Computed values

TaZrSe4 (P2/m) | r2SCAN+D3(BJ) | unit cell volume (Z = 1): 141.3 Å³
Ag10Cu3Au (Pm) | EAM (force field) | unit cell volume: 225.7 Å³ | number of atoms in the cell: 14
Y2SiS (I41/amd) | r2SCAN | volume of the conventional unit cell: 372.3 Å³ | number of atoms in the cell: 16
Mo2IrNi (Pmm2) | OFR2 | unit cell volume (4 atoms): 55.31 Å³
Ca2AuBi (Fm-3m) | r2SCAN | cell volume: 436.1 Å³ | number of formula units Z: 4
Hg2SnSiBi4 (I-4) | LDA | volume of the unit cell: 548.4 Å³ | number of atoms in the cell: 16 | volume per atom: 34.28 Å³
BaPdInSn (R3m) | PET-OMat-S (machine-learned potential) | cell volume (hexagonal axes, 12 atoms): 361.5 Å³
Hg2CuTi-type CrFe2Ga | MACE-MPA-0 (machine-learned potential) | conventional cell volume (16 atoms): 201.3 Å³
Ag5GaAs (P4/mmm) | TPSS | unit cell volume: 128.5 Å³ | number of formula units Z: 1
ErHgGa (P63mc) | r2SCAN | unit cell volume: 129.1 Å³ | number of formula units Z: 2
AlScIn2N4 (C2/m) | PET-OMat-S+D3(BJ) (machine-learned potential) | unit cell volume: 179.8 Å³ | number of formula units Z: 2
ZrNb3N4 (P-6m2) | r2SCAN | unit cell volume: 89.52 Å³ | number of formula units Z: 1
NiPdAu2Sn8 (I4/mmm) | BEEF-vdW | unit-cell volume: 597.3 Å³ | number of atoms in the cell: 24 | volume per atom: 24.89 Å³
KFeTi2O6 (Amm2) | r2SCAN | cell volume (40 atoms): 534.0 Å³
RbVP2O8 (C2/m) | HSE06 | unit-cell volume (Z = 2): 356.2 Å³
Y2SeSTe (Imm2) | r2SCAN | conventional cell volume (10 atoms): 312.6 Å³